Simulation summary

rhombohedral As8 Au3 Ni1 (space group #148) / r2SCAN meta-GGA / mean atoms-in-molecules (AIM) charge on Ni: 0.14 e / mean atoms-in-molecules (AIM) charge on Au: -0.25 e / mean atoms-in-molecules (AIM) charge on As: 0.08 e
hexagonal Fe1 K6 S4 (space group #186) / r2SCAN+rVV10 / mean atoms-in-molecules (AIM) charge on K: 0.78 e / mean atoms-in-molecules (AIM) charge on Fe: 1.00 e / mean atoms-in-molecules (AIM) charge on S: -1.42 e
orthorhombic Ag1 Hf1 S4 Tm1 (space group #74) / r2SCAN meta-GGA / mean atoms-in-molecules (AIM) charge on Ag: 0.50 e / mean atoms-in-molecules (AIM) charge on Tm: 1.98 e / mean atoms-in-molecules (AIM) charge on Hf: 2.27 e / mean atoms-in-molecules (AIM) charge on S: -1.19 e
monoclinic Ce1 Mn1 O6 Pb2 (space group #12) / r2SCAN+U / mean atoms-in-molecules (AIM) charge on Pb: 1.38 e / mean atoms-in-molecules (AIM) charge on Ce: 2.34 e / mean atoms-in-molecules (AIM) charge on Mn: 2.03 e / mean atoms-in-molecules (AIM) charge on O: -1.19 e